Calculated properties

r²SCAN+rVV10 run on C14H18Br4GeN2 (space group C2/m, monoclinic) finished: E_hull = 139 meV/atom, energy of cohesion = 4.52 eV per atom, mass density = 2.32 g cm⁻³
r²SCAN run on molybdenum digermanide (MoGe2) (space group P6_222, hexagonal) finished: interband absorption edge = 0.39 eV, solar absorptance α_s (opaque) = 44 %, luminous transmittance T_lum for a 10 nm thin film = 13 %, hyperbolic spectral bandwidth Δ(ħω) = 0.00 eV, avg. Im ε_inter for λ from 800 to 2500 nm = 21
r²SCAN run on Y3ScMg4 (space group P4/mmm, tetragonal) finished: bulk modulus = 46 GPa
r²SCAN+rVV10 shifted to the HSE06 gap run on SrAu2SnS4 (space group I222, orthorhombic) finished: refractive index in the long-wavelength limit = 2.56, electronic dielectric constant = 6.54, refractive index at 589 nm = 2.78, optical birefringence (λ → ∞) = 0.217, refractive-index anisotropy at 589 nm = 0.239, threshold energy for direct absorption of 1 per micrometer = 2.73 eV
r²SCAN with HSE06's shift run on non-crystalline (Al2O3)0.562(ZrO2)0.438 (remark: a learned potential made the glass) finished: calculated Tauc gap = 5.48 eV, refractive index at 633 nm = 1.856
r²SCAN run on ditantalum silicide (Ta2Si) (space group I4/mcm, tetragonal), calculated at 600 K finished: median mean free path Λ of thermal energy carriers = 50 nm, κ-weighted median phonon speed = 2.2 km s⁻¹, median τ_ph (heat carriers) = 27 ps
r²SCAN+rVV10 with HSE06 band edges run on monolayer GeI2 stacked on monolayer ZrS2 finished: barrier height for electrons going from the bottom layer to the top layer = 1.39 eV
r²SCAN shifted to the HSE06 gap run on LiVN2 (space group I-42d, tetragonal) finished: refractive index in the long-wavelength limit = 2.83, electronic dielectric constant = 8.01, refractive index at 589 nm = 3.22, optical birefringence (λ → ∞) = 0.281, refractive-index anisotropy at 589 nm = 0.377, threshold energy for direct absorption of 1 per micrometer = 2.68 eV
r²SCAN run on Ca2VO3(AsO4) (space group Cm, monoclinic) finished: G-modulus = 34.8 GPa, Young's modulus = 91.8 GPa, Poisson's ratio σ = 0.32, mass density = 3.30 g cm⁻³, bulk modulus = 81.8 GPa, universal anisotropy index (5G_V/G_R + K_V/K_R − 6) = 1.5
r²SCAN run on MnCoRuGa (space group F-43m, cubic) finished: mean Bader charge on manganese atoms = 0.66 e, mean Bader charge on cobalt atoms = -0.15 e, mean Bader charge on ruthenium atoms = -0.82 e, mean Bader charge on gallium atoms = 0.31 e
r²SCAN shifted to the HSE06 gap run on Ge3(PO4)F3 (space group P1, triclinic) finished: refractive index in the long-wavelength limit = 1.71, electronic dielectric constant = 2.93, refractive index at 589 nm = 1.75, optical birefringence (λ → ∞) = 0.032, refractive-index anisotropy at 589 nm = 0.038, Abbe's number = 31
r²SCAN with HSE06 band edges run on CaSi2 on AlGaN2(10-10) (remark: this method failed its lab check) finished: Φ_Bn = 1.36 eV, Φ_Bp = 2.82 eV
r²SCAN+rVV10 run on Au3TaSe4 (space group P-43m, cubic) finished: mass density = 8.31 g cm⁻³, energy relative to competing phases = 112 meV/atom, energy of cohesion = 4.11 eV per atom
PET-OMat-S (machine-learned potential) run on Sc5Co4Pb (space group P4/mmm) finished: elastic constant C44 = 31.60 GPa, isotropic Poisson ratio (VRH) = 0.307, speed of sound (longitudinal, polycrystalline) = 4.691 km s⁻¹, transverse elastic wave velocity in the polycrystal = 2.474 km s⁻¹, Θ_D (elastic) = 319.3 K
PBEsol with spin–orbit coupling run on orthorhombic Ag3Sn finished: electron-phonon interaction constant λ_el-ph = 0.31, percentage of the electron-phonon coupling constant λ from the three lowest branches = 23 %, superconducting transition temperature = 0.00 K, T_c (anisotropic) = 0.00 K, γ (with electron-phonon mass enhancement) = 3.3 mJ/(K² mol of formula units), D(E_F) including both spins = 0.26 per eV per atom [experimental value: superconducting temperature = 1.36 K]
r²SCAN run on Ba3GeO5 (space group I4/mcm, tetragonal) finished: E_hull = 0.0 meV/atom, energy of cohesion = 5.42 eV per atom, mass density = 6.02 g cm⁻³ [experimental value: Ba3GeO5 (tetragonal): density = 5.79 g/cm³]